compound & space group & theory & remark & E$_{mix}$ (ref. ZnSe and CdSe, both F$\bar{4}$3m) [meV/atom] \\
\hline
ordered Zn$_{0.5}$Cd$_{0.5}$Se & P$\bar{4}$m2, tetragonal & LDA & doubtful: it includes the strain energy of another functional's geometry & 13.33 \\